Calculated properties

Within r²SCAN, Ce3NbO4S3 (#55) is found to have a m_h* along a of 17 m₀. Within r²SCAN, diamond-cubic germanium (#227) (structure relaxed with r2SCAN+D4) is found to have an ε_∞ of 17.0. Experimentally, Ge (Fd-3m) has an electronic permittivity of 16 (diamond, 298 K). Tb7NiI12 (#148) was studied in r2SCAN+rVV10, where its ΔE_f equals -1.43 eV/atom. Zr3Ni (P4/mmm) was studied in r²SCAN, where its calculated bandgap equals 0.00 eV. LaCu7Zn5 (#44) was studied in r²SCAN, where its imaginary dielectric function ε_2 (interband only) at 0.5 eV equals 114, its imaginary dielectric function ε_2 (interband only) at 0.75 eV equals 87, its imaginary dielectric function ε_2 (interband only) at 1 eV equals 54, its imaginary dielectric function ε_2 (interband only) at 1.25 eV equals 32, its imaginary dielectric function ε_2 (interband only) at 1.5 eV equals 22 and its imaginary dielectric function ε_2 (interband only) at 2 eV equals 13. Within r²SCAN, CaSn(SO4)3 (#161) is found to have a pressure coefficient of the band gap dE_g/dP of 208 meV/GPa, a calculated dE_g/d ln V of -13.0 eV, a calculated hydrostatic deformation potential of the lowest direct gap (dE/d ln V) of -13.0 eV and a bulk modulus under hydrostatic loading of 62.2 GPa. Within r²SCAN, La4GeSiN (#63) is found to have a main component V_zz of the EFG tensor at N of 3.68 ×10²¹ V/m², a η of the EFG at N of 0.02, a magnitude of e²qQ/h at the N site of 1.82 MHz and a highest pure quadrupole resonance frequency of nitrogen of 1.37 MHz. Ga4Sb3P (#215) (ε_[111] = -3%, uniaxial) was studied in r²SCAN, where its lowest optical-branch frequency at the BZ center (negative for an imaginary mode) equals 62.16 cm⁻¹. ZrPdPtSiGe (C222) (2 + 2 superlattice) was studied in PET-OMAD-S (machine-learned potential), where its ΔE_f equals -0.76 eV/atom. Within r²SCAN, Y3Co2Ga4 (#12) is found to have a magnetic moment per atom of 0.00 μ_B/atom. Within r2SCAN+U+rVV10, CsRbFeBr4 (#2) is found to have a ΔE_f of -1.54 eV/atom. A Ba vacancy in BaB2Se6 (#64) (growth conditions most conducive to defect formation) was studied in r2SCAN with HSE06 band edges (remark: further charges may be stable), where its formation energy with the Fermi level at midgap equals 0.36 eV. Within r²SCAN, magnesium dissolved at low concentration in orthorhombic platinum silicide (#62) (remark: it replaces Si; with a chemical potential of -0.44 eV for the replaced atom) is found to have an enthalpy of dissolution of the solute from its elemental form of -1.43 eV. Within r²SCAN, Ti2NiPtGa2 (#187) is found to have an average net Bader charge per Ti atom of 1.32 e, an average net Bader charge per Ni atom of -0.80 e, an average net Bader charge per Pt atom of -1.69 e and an average net Bader charge per Ga atom of -0.08 e. Na2ZnCl4 (Pnma) was studied in r²SCAN, where its electron mass parallel to the c-axis equals 0.45 m₀, its b-axis electron effective mass equals 0.48 m₀ and its effective electron mass in the a direction equals 0.51 m₀. Within r²SCAN, Sm3Tb5N8 (R-3m) is found to have a basal-plane hole effective mass of 0.45 m₀ and a m*_h,∥c of 0.47 m₀. Within r²SCAN, Nb2Fe3Ni (#194) is found to have an average net Bader charge per Nb atom of 0.87 e, an average net Bader charge per Fe atom of -0.33 e and an average net Bader charge per Ni atom of -0.75 e. Within r²SCAN, SrCu(HF2)F4 (P-1) is found to have a density-of-states mass of conduction electrons of 17 m₀, an effective density of states in the conduction band at 300 K of 1.7e+21 cm⁻³, a m_h* of 9.1 m₀, a density-of-states mass m_d* for holes of 10 m₀, an effective valence band density of states (300 K) of 8.5e+20 cm⁻³ and an energy separation between the two highest valence bands of 0.08 eV. Within r²SCAN, a neutral vanadium vacancy in trivanadium tetrasulfide (#176) (V-rich growth conditions) is found to have a formation energy E_f of 3.05 eV. TlAgTeBr6 (#149) was studied in r2SCAN+rVV10, where its E_above_hull equals 51 meV atom⁻¹, its energy of cohesion equals 2.38 eV/atom, its theoretical density equals 4.94 g/cc and its formation energy per atom including spin-orbit coupling equals -0.476 eV/atom. Nb on Ti's site in Cs3LiTi7O16 (P1) (site 1a at 0.28 0.4 0.37) was studied in r2SCAN with HSE06 band edges, where its N_unpaired (q = +1) equals 0.00, its N_unpaired (q = 0) equals 1 and its N_unpaired (q = -1) equals 0.00. Within r²SCAN, AgGaGeSeS3 (#1) (keeping the NaGaGeSeS3 lattice) (remark: without LO-TO splitting) is found to have a maximum zone-center phonon frequency (no LO-TO splitting) of 388 cm⁻¹. trechmannite AgAsS2 was studied in r²SCAN, where its pressure coefficient dω/dp of the highest optical phonon equals 0.8 cm-1/GPa, its Gruneisen parameter of the highest phonon mode equals 0.06, its minimum Grüneisen coefficient of vibrational modes with wavenumbers of at least 50 cm-1 equals -0.04 and its bulk modulus of elasticity equals 28 GPa. Within r2SCAN+rVV10, C6H11BrN2O (P-1) is found to have a bulk elastic modulus of 13 GPa. Within r²SCAN, a Fe atom occupying a Rh lattice site in Y2IrRh (#123) (substituted fraction x = 1/8) is found to have a lattice parameter a of 4.881 Å, a lattice parameter c of 3.365 Å, a mean dopant-site bond length (CN = 8) of 3.009 Å and a lattice volume change on a per-atom basis of 0.532 %. Within HSE, the Si-vacancy pair (Si_Ga–V_Ga) in 3C-gallium phosphide (remark: Si_Ga–v_Ga can rearrange into a lower defect; shallow levels aren't counted) is found to have a maximum stable charge of 1 e and a lowest stable charge state q_min of -2 e. Sc4CS3 (Cmmm) was studied in HSE, where its calculated bandgap equals 0.00 eV. Within GW (G0W0@r2SCAN), GaAl4N5 (#87) (ε_[001] = +1.5%, uniaxial) is found to have a calculated E_g (direct) of 5.553 eV. Within r²SCAN, Pd4Cu5As (#12) is found to have an average net Bader charge per Pd atom of -0.26 e, an average net Bader charge per Cu atom of 0.19 e and an average net Bader charge per As atom of 0.07 e. Within r2SCAN+U+rVV10, FrNiBr3 (#194) is found to have an electron effective mass m* of 7.90 m₀. Within PBEsol + SOC, C40 TaSi2 (P6222) is found to have an EPC constant λ of 0.40, a relative contribution of the three lowest phonon branches to λ of 30 %, a superconducting critical temperature T_c of 0.44 K, an anisotropic superconducting transition temperature of 0.46 K, a T_c^McMillan of 0.51 K and a Tc (Allen-Dynes) of 0.52 K. In experiments on it, the superconducting temperature is 0.353 K. Cs3ReCl2F6 (C2/m) was studied in HSE, where its calculated lowest direct bandgap equals 2.00 eV.